Simulation summary

Formula	Space group	System	Method	ΔV on adding one P atom [Å^3]	Change in total magnetization of the cell upon insertion of one P atom [Bohr magnetons]
GeSi7	P-43m	interstitial P	r2SCAN	18.0	0.00